{"compound": "Ba2FeIr4Ge3", "space_group": "P-4m2", "method": "LAK", "remark": "another spin order may be lower", "total magnetic moment per formula unit [μB]": 4.34}
{"compound": "Cs2GeTe3O12", "space_group": "R-3m", "method": "r2SCAN", "total magnetic moment [μB per formula unit]": 0.00}
{"compound": "Cu₂FeRh₃O₇", "space_group": "No. 160", "method": "HSE06", "remark": "the magnetic order is undecided", "total magnetic moment per formula unit [μB]": 0.00}
{"compound": "MnScTiO5", "space_group": "P212121", "method": "r²SCAN+U", "magnetic moment per formula unit [μB]": 0.00}
{"compound": "Sr2LaFe2O7", "space_group": "I4/mmm", "method": "r²SCAN+U", "remark": "the magnetic order is undecided", "net magnetic moment [μB per formula unit]": 9.0}
{"compound": "SrZn2O3", "space_group": "Cmc21", "method": "r²SCAN+rVV10", "total magnetic moment per formula unit [μB]": 0.00}
{"compound": "Sn₂VO₄", "space_group": "No. 135", "method": "PBE+U", "remark": "other calculations of this phase find no net moment", "net magnetic moment per f.u. [μ_B]": 1.00}
{"compound": "Pt₈PTe₇", "space_group": "No. 8", "method": "r2SCAN", "net moment [μB/formula unit]": 0.00}